Calculated properties

According to DFT-r2SCAN, PbHgTeO6 [P-31c] has an energy above the hull (EAH) of 50 meV per atom, a cohesive energy (E_coh) of 3.37 eV atom⁻¹, a density of 8.42 g/cc and a spin-orbit-corrected formation energy per atom of -0.815 eV atom⁻¹.